Calculated properties

BaCr(AsO4)2 (No. 12) (evaluated at temperature T = 600 K) was studied in r²SCAN+U, where its median mean free path of heat-carrying phonons equals 1.4 nm, its v_median of heat-carrying phonons equals 2.5 km/s and its median relaxation time of heat-carrying phonons equals 0.56 ps.
Within PBEsol, YScTe3 (No. 11) (remark: without LO-TO splitting) is found to have an ω_max(Γ) of 254 cm⁻¹.
Within r2SCAN, Pt6In2BP (No. 107) is found to have a compression modulus of 132 GPa.
V6MoRh5 (No. 10) was studied in r2SCAN, where its electronic density of states at the Fermi level N(EF) equals 0.74 per eV per atom.
Within r²SCAN shifted to the HSE06 gap + SOC, La5AgTe8 (No. 82) is found to have a calculated excess of the optical onset over the energy gap of 0.29 eV, a threshold energy for direct absorption of 10 per micrometer of 2.04 eV, an α_dir(589 nm) of 13 per μm and an ideal solar cell efficiency for a 0.5 μm thick absorber with direct absorption only of 26.4 %.
SbO(AsO4) (No. 19) was studied in HSE06, where its calculated lowest direct bandgap equals 3.99 eV, its calculated Eg^SOC equals 3.97 eV and its calculated direct gap Eg,dir with spin-orbit coupling included equals 4.00 eV.
CsV2WO8 (No. 164) was studied in r²SCAN+U, where its hyperbolic spectral bandwidth Δ(ħω) equals 0.32 eV and its mean imaginary part of the interband dielectric function from 800 to 2500 nm equals 2.7.
Within r²SCAN+rVV10, K2GaAsI6 (R3) is found to have an energy above the convex hull of 157 meV atom⁻¹, a crystal binding energy relative to isolated atoms of 2.46 eV per atom, a ρ_calc of 4.20 g/cm^3 and a formation energy per atom including spin-orbit coupling of -0.784 eV per atom.
Cs2AgCuBr4Cl2 (I4/mmm) was studied in r²SCAN+rVV10, where its shortest Cu–Br bond length equals 2.38 angstrom, its shortest Ag–Cl bond length equals 2.42 angstrom and its shortest Cs–Cl bond length equals 3.69 angstrom.
Rb3Sc2PaS6 (No. 12) was studied in r²SCAN+rVV10, where its electronic density of states at the Fermi level N(EF) equals 0.45 per eV per atom.
Sn4GeSi3 (No. 8) (+1.6% isotropic strain within the (001) plane) was studied in r2SCAN, where its atomic volume equals 28 Å^3/atom.
BaGeSi3O9 (No. 188) was studied in r2SCAN, where its bulk-to-shear modulus ratio equals 1.93, its vl equals 7.55 km/s, its shear-wave speed cs equals 4.18 km/s, its mean acoustic wave velocity equals 4.65 km/s, its Debye temperature equals 591 K and its minimum lattice thermal conductivity κ_min equals 1.6 W/m-K.
CaNi2Sn (No. 166) was studied in r2SCAN, where its electronic density of states at the Fermi level N(EF) equals 0.57 per eV per atom.
Within r²SCAN+rVV10 with HSE06 band edges, Li(110) [Im-3m]/MgAl2Se4(0001) [R-3m] (remark: this method failed a lab check: a barrier's change between two metals on one substrate) is found to have an Ec − EF at the interface of -0.16 eV and an EF − Ev at the interface of 2.12 eV.
An antimony-on-sulfur substitution (next to 2 Cr) in LaCrS3 (No. 62) (on 1 of 24 sublattice sites) was studied in PET-OMat-S (machine-learned potential), where its substitution energy E_sub equals 2.7 eV.
Within r²SCAN+U, BaLaCrTiO6 (No. 51) is found to have an atomic volume of 12 Å^3/atom.
Within HSE06, FeBO3 (No. 194) is found to have a calculated energy gap of 3.0 eV.
Na2BaSiSe4 (I-42m) was studied in r2SCAN, where its formation enthalpy equals -1.4 eV per atom.
Within PET-OMAD-S+D3(BJ) (machine-learned potential), BaCaZnBi2 (No. 36) (+0.5% isotropic strain within the (001) plane) is found to have a lowest optical-branch frequency at the BZ center (negative for an imaginary mode) of 40.15 cm⁻¹.
Within r²SCAN with HSE06 band edges, lanthanum on the niobium site in t-LaNbO4 (remark: further charges may be stable) is found to have an E_ZPL (electron capture, initial charge -1) of 4.39 eV.
YZr2Pt9 (P4/mmm) was studied in r2SCAN, where its real permittivity ε′ at 633 nm equals 17 and its imaginary part of the dielectric function at 633 nm equals 38.
Ti2NbBi (P4/mmm) was studied in r2SCAN, where its Ti 3d partial density of states at the Fermi level per eV per Ti atom equals 1.00, its Nb 4d partial density of states at the Fermi level per eV per Nb atom equals 0.55, its Bi 6s partial density of states at the Fermi level per eV per Bi atom equals 0.028 and its Bi 6p partial density of states at the Fermi level per eV per Bi atom equals 0.14.
Mn2Ti3GaS8 (No. 166) (using the Mn2Cr3GaS8 cell parameters) was studied in r2SCAN (remark: doubtful), where its VRH shear modulus G equals 24.84 GPa, its Hill Young's modulus EH equals 68.42 GPa, its elastic modulus C11 equals 123.2 GPa, its elastic modulus C12 equals 63.73 GPa, its elastic modulus C13 equals 78.90 GPa and its elastic modulus C33 equals 158.9 GPa.
A tellurium vacancy in K2Te3 (No. 62) (4c site (0.24, 0.25, 0.79)) was studied in r²SCAN+rVV10 with HSE06 band edges (remark: further charges may be stable), where its FWHM at room temperature of the luminescence from hole capture by a centre of charge -2 equals 0.32 eV.
Within r²SCAN shifted to the HSE06 gap, Na4OsH6 (No. 167) is found to have a refractive index for 589 nm light polarised normal to the c axis of 1.93 and a RI at 589 nm (along c) of 1.96.
Ag substituting for Ni in CoPt4Ni4 (I4/mmm) (1 in 12) was studied in PBEsol+DMFT, where its maximum dynamically screened moment of a d shell in the paramagnetic state equals 1.419 Bohr magnetons and its largest equal-time local magnetic moment of any d shell equals 1.828 Bohr magnetons.
Within r2SCAN, La4RhIr2 (No. 12) is found to have a reflectance at 450 nm of 44 %, a reflectance at 550 nm of 44 %, a reflectance at 633 nm of 46 % and a reflectance at 650 nm of 46 %.
Zr(SeO3)2 (P-3m1) was studied in r²SCAN+rVV10, where its shortest Se–O bond length equals 1.69 angstrom and its shortest Zr–O bond length equals 2.07 angstrom.
Within rev-vdW-DF2, Ga2TeSe (No. 156) is found to have a formation enthalpy of -0.4 eV per atom.
Within r²SCAN+rVV10, C24H28B2N16O2Sr (No. 2) is found to have an effective mass of electrons of 7.60 mₑ.
Pt2RhSn (P4/mmm) was studied in PBEsol + SOC, where its root-mean-square Fermi velocity equals 0.30 ×10⁶ m/s, its Allen–Dynes logarithmically averaged phonon energy equals 13 meV, its coupling-weighted RMS phonon energy equals 14 meV, its product λ⟨ω²⟩ of electron-phonon coupling strength and mean-square phonon energy equals 78 meV², its energy below which phonons contribute 50% of the EPC constant λ equals 13 meV and its maximum phonon energy equals 26 meV.
Sr3In4 (No. 71) was studied in HSE06, where its formation enthalpy equals -0.5 eV per atom.